Computed values

When GaGeSbO₆ (P4₂nm) is calculated with r2SCAN+U, the volume is 10 Å³/atom.
We ran r2SCAN+U on Cs2AgCeI6 (Fm-3m) and found that its volume is 46 Å³/atom.